majindeite (Mg<sub>2</sub>Mo<sub>3</sub>O<sub>8</sub>)
functional: r²SCAN and r²SCAN+U
remark: signs depend on the cell's orientation
ionic Pockels tensor component r<sub>51</sub>^ion: 1.93 pm/V
ionic Pockels tensor component r<sub>13</sub>^ion: 0.77 pm/V
ionic Pockels tensor component r<sub>33</sub>^ion: 1.40 pm/V

Ca1 O6 Te1 Ti1 (No. 149)
functional: r²SCAN
remark: signs depend on the cell's orientation
ionic Pockels tensor component r<sub>22</sub>^ion: -3.31 pm/V
ionic Pockels tensor component r<sub>41</sub>^ion: 0.83 pm/V